Calculated properties

Task: estimate the HSE06 result for Ca2CrTaO6 (P2_1/m, #11).
Answer: theoretical energy gap 3.99 eV

Q: What does r²SCANh give for Tl2Te3O7 (P-1, #2)?
A: The theoretical energy gap is 3.73 eV.